At the PET-OMat-S (machine-learned potential) level, Sc3Hf2ZrNi6 (C2/m) (remark: doubtful: the cell and its end members may not have kept one structure) shows an alloy formation enthalpy from the P4/mmm parent compounds ScZrNi2 and ScHfNi2 of -0.617 meV per atom.